Calculated properties

Formula  Method  Phonon energy below which half of the resistivity at 77 K lies [meV]
skutterudite-type NiSb3  PBEsol + spin-orbit coupling  10